Computed values

When the Mg-Y-Bi compound Mg$_{3}$Y$_{4}$Bi in R$\bar{3}$m is calculated with PET-OMAD-S (machine-learned potential), the unit-cell volume (hexagonal axes) is 636.9 Å³ and the number of atoms in the cell is 24. When ordered MgPb$_{2}$S$_{1.5}$Se$_{1.5}$ in Cm is calculated with HISS, the unit cell volume is 594.1 Å³ and the number of atoms in the cell is 24. We ran DFT-r2SCAN on the zinc beryllium oxide ZnBeO$_{2}$ in I$\bar{4}$2d and found that its cell volume V (Z = 4) is 143.4 Å³ and its volume per atom is 8.960 Å³. We ran DFT-PBEsol on the strontium titanium niobium oxide Sr$_{2}$TiNbO$_{6}$ in P4/mmm and found that its unit cell volume (10 atoms) is 124.0 Å³. When the Ba-Pd-Ga compound Ba$_{4}$Pd$_{4}$Ga in P4$_{2}$/n is calculated with DFT-r2SCAN, the unit-cell volume is 534.8 Å³ and the number of formula units Z is 2. When OsIr2ZnGa2Ge2 in P-4n2 is calculated with DFT-r2SCAN, the unit-cell volume is 481.6 Å³, the number of formula units Z is 4 and the volume per atom is 15.05 Å³. When the calcium magnesium zirconium nitride Ca$_{2}$Mg$_{2}$ZrN$_{4}$ in R$\bar{3}$m is calculated with DFT-PBEsol, the unit cell volume (hexagonal axes, 27 atoms) is 349.4 Å³. When GeMgNa$_{2}$O$_{4}$ in Pc is calculated with DFT-r2SCAN, the unit cell volume is 213.1 Å³ and the number of atoms in the cell is 16. When La12Co6Ge in Im-3 is calculated with DFT-r2SCAN, the cell volume is 1037 Å³, the number of formula units Z is 2 and the volume per atom is 27.28 Å³. We ran DFT-r2SCAN on Ag2P in Fm-3m and found that its volume of the unit cell (Z = 4) is 222.1 Å³. We ran DFT-r2SCAN on the Mn-Au compound MnAu$_{5}$ in Cmmm and found that its cell volume is 206.5 Å³, its number of atoms in the cell is 12 and its volume per atom is 17.21 Å³. We ran RPBE+D3 on zincblende GaSb in F$\bar{4}$3m and found that its unit cell volume (Z = 4) is 236.2 Å³ and its volume per atom is 29.53 Å³.